[r²SCAN+rVV10] FrCeAuS3 (No. 63): unit cell volume (24 atoms) = 670.1 Å³, volume per atom = 27.92 Å³